Simulation summary

Calculations on holes in La2Si2O7 in P1 with r2SCAN+SOC (remark: The holes are so heavy that they may hop rather than move in bands, which the calculation assumes) yield a highest power factor over relaxation time (300 K) of 6.2 ×10¹⁰ W/(m K² s), a highest power factor over relaxation time (600 K) of 6.2 ×10¹⁰ W/(m K² s) and a highest power factor over relaxation time (900 K) of 6.5 ×10¹⁰ W/(m K² s).
With HSE06+SOC, we obtain for holes in La2Ag2O2TeSe in P4mm a highest power factor over relaxation time (300 K) of 6.4 ×10¹⁰ W/(m K² s), a highest power factor over relaxation time (600 K) of 23 ×10¹⁰ W/(m K² s) and a highest power factor over relaxation time (900 K) of 41 ×10¹⁰ W/(m K² s).
With HSE06+SOC, we obtain for holes in beta-O4SiTh a highest power factor over relaxation time (300 K) of 7.8 ×10¹⁰ W/(m K² s), a highest power factor over relaxation time (600 K) of 13 ×10¹⁰ W/(m K² s) and a highest power factor over relaxation time (900 K) of 15 ×10¹⁰ W/(m K² s).